Simulation summary

Task: estimate the r²SCAN result for tetragonal Ni2Ir3Pt3 (P4/nmm).
Answer: V/N 14 Å³/atom

Q: What does HSE06 + spin-orbit coupling give for rhombohedral Bi2TeS2 (R3m)?
A: The undoped Seebeck coefficient at 300 K in the density-of-states scattering model is -436 μV K⁻¹, the undoped Seebeck coefficient at 600 K in the density-of-states scattering model is -274 μV K⁻¹ and the undoped Seebeck coefficient at 900 K in the density-of-states scattering model is -195 μV K⁻¹.

Q: What does r²SCAN give for orthorhombic NbRu6Ga5 (Cmmm)?
A: The shear elastic modulus is 106 GPa, the E-modulus is 277 GPa, the negative ratio of transverse to axial strain is 0.30, the ρ is 10.5 g/cm³, the bulk modulus under hydrostatic loading is 234 GPa and the universal anisotropy is 0.05.

Task: estimate the r²SCAN result for orthorhombic ScVP (Pnma).
Answer: resistivity–mean free path product along the worst axis 32.4 ×10⁻¹⁶ Ω m²

Q: What does r2SCAN+rVV10 give for monoclinic Cs3Ba2USe6 (C2/m) (T/K = 300)?
A: The κL,a is 1.1 W/(m·K), the lattice thermal conductivity κl in the b direction is 1.0 W/(m·K) and the c-axis phonon thermal conductivity kph is 0.86 W/(m·K).

Task: estimate the r²SCAN result for monoclinic Y2AlN3 (C2/c).
Answer: shear elastic modulus 81 GPa and E-modulus 206 GPa

Q: What does r2SCAN+rVV10 give for triclinic C18H6F10 (P-1)?
A: The energy above hull (E_hull) is 364 meV/atom, the cohesive energy (E_coh) is 5.28 eV atom⁻¹ and the ρ is 1.90 g/cm³.

Task: estimate the r²SCAN result for InGaZnO4 (R3m) (+3% biaxial strain in the (11-20) plane, other dimensions held) (remark: doubtful).
Answer: hole effective mass (harmonic mean over directions) 1.169 m_e

Q: What does r²SCAN give for AgGa3 (Pmm2)?
A: The absorptive part of the interband relative permittivity at 3 eV is 11 and the absorptive part of the interband relative permittivity at 5 eV is 2.6.

Task: estimate the r²SCAN result for tetragonal Zr3Pd2 (P4/mbm) (remark: elastically unstable).
Answer: elastic constant C11 144 GPa, elastic constant C12 161 GPa, elastic constant C13 115 GPa, elastic constant C33 169 GPa, elastic constant C44 48.1 GPa and elastic constant C66 48.4 GPa

Task: estimate the r²SCAN result for orthorhombic Er3Cu4Si4 (Immm).
Answer: Drude plasma energy 3.2 eV, rms electron speed at EF 0.56 ×10⁶ m/s, Fermi-level density of states g(EF) summed over spin 0.21 per eV per atom, λ 0.18, λtr 0.19 and λtr-weighted median phonon energy 16 meV

Q: What does r2SCAN+rVV10 give for rhombohedral BaSrPdGa (R3m)?
A: The Sr quadrupolar coupling constant CQ (absolute value) is 7.56 MHz, the maximum strontium nuclear quadrupole resonance (NQR) frequency is 1.26 MHz, the electric field gradient Vzz at Pd is 9.08 ×10²¹ V/m², the Pd quadrupolar asymmetry parameter ηQ is 0.00, the Pd quadrupolar coupling constant CQ (absolute value) is 145 MHz and the maximum palladium nuclear quadrupole resonance (NQR) frequency is 43.5 MHz.

Q: What does MACE-MPA-0 (machine-learned potential) give for MgZn5S2Se2Te2 (C2)?
A: The bulk modulus K is 50 GPa.

Task: estimate the r2SCAN+U+rVV10 result for rhombohedral NiSO3·6H2O (R3).
Answer: opposite-spin valence band edge below the VBM 0.01 eV and opposite-spin CBM relative to the overall CBM 0.91 eV

Task: estimate the r²SCAN result for cubic double perovskite Sr2GaSbO6.
Answer: distance between the nearest gallium and oxygen atoms 1.97 Å, distance between the nearest antimony and oxygen atoms 1.97 Å and distance between the nearest strontium and oxygen atoms 2.78 Å

Q: What does r2SCAN+rVV10 give for a Cmcm SrSn(010)/F-43m GaSb(111)A junction (remark: this method failed a lab check: work of separation)?
A: The W_sep is 0.93 J/m^2.